Calculated properties

According to SOGGA, the V$_{\mathrm{Mo}}^{0}$ defect (8-fold site) in FeMo$_4$Ta$_5$ [P4/mmm] (40-atom cell) has a N(E) within ~0.4 eV of E$_F$ of 0.773 states/eV per atom, a spin polarization around the Fermi energy of 6.39 %, a net magnetic moment of the simulation cell (spin only) of 2.517 Bohr magnetons and a highest spin moment of any atom of 1.067 Bohr magnetons.